Simulation summary

iron antimonate (FeSbO4) in Cm, #8 was studied in PBE+U, where its unit-cell volume equals 416.9 Å³, its number of formula units Z equals 6 and its volume per atom equals 11.58 Å³.
AgLiSc2Se4 in I-4, #82 was studied in hybrid DFT (HSE06), where its cell volume (16 atoms) equals 434.7 Å³.
Within hybrid DFT (HSE06), Ru2Ti3W in P4/mmm, #123 is found to have a unit-cell volume (Z = 1) of 88.68 Å³.
Within SevenNet-0 (machine-learned potential), Mg6SSe5Te2Zn2 in Fmm2, #42 is found to have a unit cell volume (64 atoms) of 1741 Å³ and a volume per atom of 27.20 Å³.
Within DFT (r2SCAN), AgGeSb2 in I-42d, #122 is found to have a cell volume of 475.7 Å³ and a number of atoms in the cell of 16.
Within DFT (r2SCAN), CsCaTaO4 in P4/nmm is found to have a unit cell volume (Z = 2) of 224.3 Å³.
Within r2SCAN+rVV10, FeMn2Sn3 in Cmmm, #65 is found to have a volume of the conventional unit cell of 228.2 Å³ and a number of atoms in the cell of 12.
Within PET-MAD-S 1.6 (machine-learned potential), Ga5InMg6 in C2/m, #12 is found to have a volume of the unit cell (Z = 2) of 460.6 Å³.
MgO6Sr2Te in C2/m, #12 was studied in hybrid DFT (HSE06), where its volume of the unit cell (Z = 2) equals 248.4 Å³ and its volume per atom equals 12.42 Å³.
Within DFT (r2SCAN), H4InNa in Cmcm, #63 is found to have a unit cell volume (24 atoms) of 358.6 Å³ and a volume per atom of 14.94 Å³.
I3Li2Tl in P-4m2, #115 was studied in WC, where its conventional cell volume (6 atoms) equals 202.9 Å³.
LuSe4Ta in P2/c, #13 was studied in rev-vdW-DF2, where its cell volume V equals 291.1 Å³ and its number of atoms in the cell equals 12.
Within DFT-PBEsol, GeSi3TaTi in C222, #21 is found to have a unit-cell volume of 346.5 Å³, a number of atoms in the cell of 24 and a volume per atom of 14.44 Å³.
Se4WZr in P2/m, #10 was studied in vdW-DF3-opt2, where its cell volume V equals 132.3 Å³ and its number of atoms in the cell equals 6.
CrGeNdO5 in Pbam, #55 was studied in DFT (r2SCAN), where its unit cell volume equals 371.2 Å³ and its number of formula units Z equals 4.
Within r2SCAN+rVV10, K4CoP2S8 in P-1 is found to have a volume of the unit cell (15 atoms) of 376.2 Å³.
Pt7Zr in Fm-3m, #225 was studied in TM, where its volume of the conventional unit cell equals 498.3 Å³ and its number of formula units Z equals 4.
Within r2SCAN+rVV10, TiV2 in Fd-3m, #227 is found to have a unit cell volume of 354.2 Å³, a number of formula units Z of 8 and a volume per atom of 14.76 Å³.
Within MACE-MPA-0 (machine-learned potential), Sr2TiIrO6 in I4/m is found to have a conventional cell volume of 250.5 Å³ and a number of atoms in the cell of 20.
Within r2SCAN+D3(BJ), Sr4Br3Cl5 in Pm is found to have a conventional cell volume (12 atoms) of 377.3 Å³.
BrO4Y3 in Cmcm, #63 was studied in DFT (r2SCAN), where its cell volume V equals 553.6 Å³ and its number of atoms in the cell equals 32.
Within r2SCAN+rVV10, Tl6Br3ClF2 in C2/m is found to have a cell volume of 701.5 Å³ and a number of atoms in the cell of 24.
Within DFT (r2SCAN), Ti5Al8 in C2/m is found to have a unit cell volume of 418.1 Å³, a number of atoms in the cell of 26 and a volume per atom of 16.08 Å³.
Zr3Pt3GeSi2 in Imm2 was studied in hybrid DFT (HSE06), where its unit cell volume (18 atoms) equals 341.8 Å³ and its volume per atom equals 18.99 Å³.
Within hybrid DFT (HSE06), Y4GaSi3 in Cm is found to have a unit cell volume (Z = 2) of 354.5 Å³.
Be3O4Zn in I-42m, #121 was studied in MACE-MPA-0 (machine-learned potential), where its conventional cell volume (Z = 2) equals 130.8 Å³ and its volume per atom equals 8.173 Å³.
Within SevenNet-0 (machine-learned potential), Ba2MnS6U in Fm-3m, #225 is found to have a unit cell volume (Z = 4) of 1000 Å³.
BeHgTe3Zn in Cm, #8 was studied in DFT (r2SCAN), where its unit cell volume (12 atoms) equals 341.1 Å³.
2H-NbS2 in P63/mmc was studied in rVV10, where its unit cell volume (6 atoms) equals 121.1 Å³.
Rb6SeTe5 in P31m, #157 was studied in DFT (r2SCAN), where its volume of the conventional unit cell equals 560.9 Å³, its number of atoms in the cell equals 12 and its volume per atom equals 46.74 Å³.
FeO5Te2 in Pna21, #33 was studied in r2SCAN+U, where its conventional cell volume (32 atoms) equals 481.3 Å³.
TiWGe2Si2 in F222 was studied in SevenNet-l3i5 (machine-learned potential), where its conventional cell volume equals 360.5 Å³, its number of formula units Z equals 4 and its volume per atom equals 15.02 Å³.